Crystal, Space group, System, Functional, Tensile surface stress τ averaged over in-plane directions [N/m]
MgRhTeO6(0001) slab, #163, "terminated by half a plane of Mg, with 3 O beneath", r2SCAN, -3.2